DFT results

[PBEsol0+SOC] fergusonite LuNbO4: lowest optical phonon at the zone centre (negative if imaginary) = 116.4 cm⁻¹
[PBEsol] Y2TaNbSn2 (space group P-4m2): lowest optical phonon at the zone centre (negative if imaginary) = 81.80 cm⁻¹
[MACE-MPA-0 (machine-learned potential)] LiFeO6Cl (space group P312): lowest optical phonon at the zone centre (negative if imaginary) = 108.7 cm⁻¹
[CAM-B3LYP+SOC] K2InCl5 (space group C2), on the lattice of K2InBr5: lowest optical phonon at the zone centre (negative if imaginary) = 39.01 cm⁻¹
[r2SCAN] ecandrewsite (ZnTiO3), +1.2% biaxial strain in the (0001) plane: lowest optical phonon at the zone centre (negative if imaginary) = 133.4 cm⁻¹, mean electronic relative permittivity = 5.345, long-wavelength refractive index (mean over directions) = 2.312, birefringence (extraordinary less ordinary index) = -0.250
[rVV10] CuZnSb (space group Cmcm), on the lattice of CuZnBi: lowest optical phonon at the zone centre (negative if imaginary) = 48.93 cm⁻¹
[rVV10] ZnI2 (space group P-3m1), on the lattice of ZnAt2: lowest optical phonon at the zone centre (negative if imaginary) = 40.25 cm⁻¹
[PBEsol] BaCu2GeS4 (space group P3_121), +0.8% biaxial strain in the (0001) plane: lowest optical phonon at the zone centre (negative if imaginary) = 46.87 cm⁻¹
[PET-OMat-S (machine-learned potential)] AlIrZn2 (space group I-4m2): lowest optical phonon at the zone centre (negative if imaginary) = 104.5 cm⁻¹
[SevenNet-l3i5 (machine-learned potential)] MnAl (space group Pm-3m), +2% biaxial strain in the (111) plane: lowest optical phonon at the zone centre (negative if imaginary) = 280.6 cm⁻¹
[r2SCAN] Cu3Au-type TiIr3, +2% biaxial strain in the (111) plane, other dimensions held: lowest optical phonon at the zone centre (negative if imaginary) = 112.4 cm⁻¹
[MACE-MPA-0 (machine-learned potential)] Ta5Pd2 (space group I4/mmm), +2.4% biaxial strain in the (001) plane, other dimensions held: lowest optical phonon at the zone centre (negative if imaginary) = 52.21 cm⁻¹
[PET-OMat-S (machine-learned potential)] Co2TiSi2 (space group I4/mmm): lowest optical phonon at the zone centre (negative if imaginary) = 156.0 cm⁻¹
[MACE-MPA-0 (machine-learned potential)] Al7P2As2Sb3 (space group R3m): lowest optical phonon at the zone centre (negative if imaginary) = 33.28 cm⁻¹
[PET-MAD-S 1.6 (machine-learned potential)] Ba2SrAg (space group P4/mmm): lowest optical phonon at the zone centre (negative if imaginary) = 42.33 cm⁻¹
[PET-OMAD-S (machine-learned potential)] Sc2PdCu (space group P4/mmm): lowest optical phonon at the zone centre (negative if imaginary) = 110.9 cm⁻¹